First-principles data

crystal & symmetry & method & intrinsic σ/τ along the a axis at 900 K [×10¹⁸ per Ω m s] & undoped conductivity σ along lattice vector c divided by scattering time τ at 900 K [×10¹⁸ per Ω m s] \\
\hline
Al2GeS & I-42d & r2SCAN + SOC & 0.0015 & 0.0017 \\